According to DFT (LDA), ordered ZrCuSn₀.₅Si₀.₅P in P-4m2 has a density of states within about 0.4 eV of the Fermi level of 0.208 states/eV per atom.

According to r2SCAN+rVV10, Ba1 F1 Ge1 In1 in P4/nmm (remark: metallic, and in good metals electrons carry most of the heat) has a bulk over shear modulus of 2.02, a longitudinal sound speed of 3.64 km/s, a transverse sound speed of 1.99 km/s, a mean sound speed of 2.22 km/s, a Debye temperature of 230 K and a minimum lattice thermal conductivity of 0.51 W/(m K).

According to DFT (PBEsol), a (0001)-oriented N3 Y2 Zr2 surface in R-3m has a surface energy of 1.08 J/m2.

According to r2SCAN+rVV10, the lead titanate (100) [P4mm]/tungsten diselenide (0001) [P6₃/mmc] interface has a work of separation of 0.504 J/m², a shortest distance across of 2.95 Å and an interface dipole of 0.209 eV.

According to HSE06 + spin-orbit coupling, electrons in the conduction band of copper zinc tin selenide in I-42m has a highest power factor over relaxation time (300 K) of 3.3 ×10¹⁰ W/(m K² s), a highest power factor over relaxation time (600 K) of 11 ×10¹⁰ W/(m K² s) and a highest power factor over relaxation time (900 K) of 21 ×10¹⁰ W/(m K² s).

At the DFT (r2SCAN) level, Rh2O3 in R-3c shows a vibrational free energy (50 K) of 77 meV/atom, a vibrational free energy (100 K) of 76 meV/atom, a vibrational free energy (200 K) of 70 meV/atom, a vibrational free energy (298 K) of 58 meV/atom, a vibrational free energy (600 K) of -13 meV/atom and a vibrational free energy (1000 K) of -161 meV/atom.

According to optB88-vdW, Ag1 F6 Hf1 Rb1 in P312 has a volume of 19.4 Å³/atom.

At the DFT (r2SCAN) level, Ac1 Ge2 Li1 Pt2 in P-3m1 shows an electrons per atom (filled shells, Ac 6d) of 2.1, a band centre from the Fermi level (filled shells, Ac 6d) of -2.89 eV, an electrons per atom (filled shells, Ac 5f) of 0.4, a band centre from the Fermi level (filled shells, Ac 5f) of -3.08 eV, an electrons per atom (filled shells, Pt 5d) of 9.0 and a band centre from the Fermi level (filled shells, Pt 5d) of -3.63 eV.

At the HSE06 + spin-orbit coupling level, holes in the valence band of Ca1 N2 Zn2 in P-3m1 shows a highest power factor over relaxation time (with a coefficient of at least 100 microvolt per K, 300 K) of 8.4 ×10¹⁰ W/(m K² s).

According to DFT (r2SCAN), Ir1 Nb3 O12 Rb2 in R-3m has a states at the Fermi level of 0.32 per eV per atom.

According to r2SCAN+rVV10, Ag1 As1 In2 S2 in I-4m2 (remark: without LO-TO splitting) has a highest zone-center phonon frequency of 299 cm-1.

According to DFT (r2SCAN), Ni2 Sc1 Si2 in I4/mmm has a plasma energy (a) of 4.5 eV and a plasma energy (c) of 6.3 eV.

At the DFT (r2SCAN) level, In4 N1 P3 in R3m (+3% biaxial strain parallel to (0001)) shows a lowest optical phonon at the zone centre (negative if imaginary) of 43.40 cm⁻¹.

According to r2SCAN+rVV10, C₁₂H₁₉Cl₃N₂O in P1 has a formation energy of -0.25 eV/atom.

According to DFT (r2SCAN), Ba3Ga2TiO8 in P-3m1 has an energy above hull of 67 meV/atom, a cohesive energy of 5.61 eV/atom and a density of 5.82 g/cm³.

At the r2SCAN+U + spin-orbit coupling level, holes in the valence band of Ge1 O3 Ti1 in I4/m shows a Seebeck coefficient at 300 K (doping 1e+18 per cm³) of 518 μV/K, a Seebeck coefficient at 300 K (doping 1e+19 per cm³) of 322 μV/K, a Seebeck coefficient at 300 K (doping 1e+20 per cm³) of 147 μV/K and a Seebeck coefficient at 300 K (doping 1e+21 per cm³) of 72 μV/K.